We ran r2SCAN+rVV10 on BaAg2Bi2 (P2_1/m) and found that its plasma frequency is 3.80 eV, its rms Fermi velocity is 6.42 ×10⁵ m/s, its resistivity times mean free path is 25.2 ×10⁻¹⁶ Ω m², its lowest plasma frequency is 1.55 eV, its highest plasma frequency is 4.55 eV and its resistivity times mean free path along best axis is 18.1 ×10⁻¹⁶ Ω m². When AgNi2S4 (Fd-3m) is calculated with DFT (r2SCAN), the plasma frequency is 2.27 eV, the rms Fermi velocity is 3.06 ×10⁵ m/s, the resistivity times mean free path is 31.9 ×10⁻¹⁶ Ω m² and the spin polarisation of current is 100 %. When Ba2PdAu3 (Pmm2) is calculated with DFT (r2SCAN), the plasma frequency is 3.47 eV, the rms Fermi velocity is 6.29 ×10⁵ m/s, the resistivity times mean free path is 27.1 ×10⁻¹⁶ Ω m², the lowest plasma frequency is 2.88 eV, the highest plasma frequency is 4.10 eV and the resistivity times mean free path along best axis is 18.9 ×10⁻¹⁶ Ω m². We ran DFT (r2SCAN) on Zr3Cu2AuAl3 (P-62m) and found that its plasma frequency is 1.54 eV, its rms Fermi velocity is 2.27 ×10⁵ m/s, its resistivity times mean free path is 51.4 ×10⁻¹⁶ Ω m², its lowest plasma frequency is 1.29 eV, its highest plasma frequency is 1.94 eV and its resistivity times mean free path along best axis is 33.9 ×10⁻¹⁶ Ω m². When Y8C3OS4 (R-3m) is calculated with DFT (r2SCAN), the plasma frequency is 3.82 eV, the rms Fermi velocity is 7.12 ×10⁵ m/s, the resistivity times mean free path is 24.2 ×10⁻¹⁶ Ω m², the lowest plasma frequency is 3.72 eV, the highest plasma frequency is 3.87 eV and the resistivity times mean free path along best axis is 23.9 ×10⁻¹⁶ Ω m². We ran DFT (r2SCAN) on AuCu3-type PrSn3 and found that its plasma frequency is 7.30 eV, its rms Fermi velocity is 10.1 ×10⁵ m/s and its resistivity times mean free path is 10.0 ×10⁻¹⁶ Ω m². When Ca3Pd6In2 (Im-3m) is calculated with DFT (r2SCAN), the plasma frequency is 3.26 eV, the rms Fermi velocity is 4.67 ×10⁵ m/s and the resistivity times mean free path is 23.0 ×10⁻¹⁶ Ω m². We ran DFT (r2SCAN) on GdY3Ag4 (P4/mmm) and found that its plasma frequency is 4.14 eV, its rms Fermi velocity is 5.49 ×10⁵ m/s, its resistivity times mean free path is 16.5 ×10⁻¹⁶ Ω m², its lowest plasma frequency is 4.10 eV, its highest plasma frequency is 4.21 eV and its resistivity times mean free path along best axis is 16.1 ×10⁻¹⁶ Ω m². When BaCuPu2N4 (Cmcm) is calculated with DFT (r2SCAN), the plasma frequency is 0.97 eV, the rms Fermi velocity is 1.91 ×10⁵ m/s, the resistivity times mean free path is 108 ×10⁻¹⁶ Ω m², the lowest plasma frequency is 0.55 eV, the highest plasma frequency is 1.21 eV and the resistivity times mean free path along best axis is 67.1 ×10⁻¹⁶ Ω m². When Hf5Ru6In (Immm) is calculated with DFT (r2SCAN), the plasma frequency is 3.69 eV, the rms Fermi velocity is 6.45 ×10⁵ m/s, the resistivity times mean free path is 24.1 ×10⁻¹⁶ Ω m², the lowest plasma frequency is 3.53 eV, the highest plasma frequency is 3.97 eV and the resistivity times mean free path along best axis is 21.0 ×10⁻¹⁶ Ω m². When BaMgGaGe2 (I-4m2) is calculated with DFT (r2SCAN), the plasma frequency is 3.99 eV, the rms Fermi velocity is 6.13 ×10⁵ m/s, the resistivity times mean free path is 20.8 ×10⁻¹⁶ Ω m², the lowest plasma frequency is 3.00 eV, the highest plasma frequency is 5.46 eV and the resistivity times mean free path along best axis is 11.9 ×10⁻¹⁶ Ω m². When Nb3FeB7 (Cmcm) is calculated with DFT (r2SCAN), the plasma frequency is 3.46 eV, the rms Fermi velocity is 4.15 ×10⁵ m/s, the resistivity times mean free path is 18.9 ×10⁻¹⁶ Ω m², the lowest plasma frequency is 3.09 eV, the highest plasma frequency is 3.95 eV and the resistivity times mean free path along best axis is 15.6 ×10⁻¹⁶ Ω m². When Ca2Co2As2N (C2/m) is calculated with DFT (r2SCAN), the plasma frequency is 1.77 eV, the rms Fermi velocity is 2.29 ×10⁵ m/s, the resistivity times mean free path is 38.8 ×10⁻¹⁶ Ω m², the lowest plasma frequency is 1.49 eV, the highest plasma frequency is 2.15 eV and the resistivity times mean free path along best axis is 26.7 ×10⁻¹⁶ Ω m². When AuP3 (Pmmn) is calculated with DFT (r2SCAN), the plasma frequency is 2.17 eV, the rms Fermi velocity is 4.07 ×10⁵ m/s, the resistivity times mean free path is 46.1 ×10⁻¹⁶ Ω m², the lowest plasma frequency is 1.79 eV, the highest plasma frequency is 2.77 eV and the resistivity times mean free path along best axis is 30.1 ×10⁻¹⁶ Ω m². When Ca2LaGaO (P4/mmm) is calculated with DFT (r2SCAN), the plasma frequency is 1.18 eV, the rms Fermi velocity is 2.76 ×10⁵ m/s, the resistivity times mean free path is 113 ×10⁻¹⁶ Ω m², the lowest plasma frequency is 0.77 eV, the highest plasma frequency is 1.34 eV and the resistivity times mean free path along best axis is 96.5 ×10⁻¹⁶ Ω m². When SrCa2Mg2 (P4/mbm) is calculated with DFT (r2SCAN), the plasma frequency is 3.36 eV, the rms Fermi velocity is 4.25 ×10⁵ m/s, the resistivity times mean free path is 21.2 ×10⁻¹⁶ Ω m², the lowest plasma frequency is 2.98 eV, the highest plasma frequency is 4.03 eV and the resistivity times mean free path along best axis is 15.7 ×10⁻¹⁶ Ω m².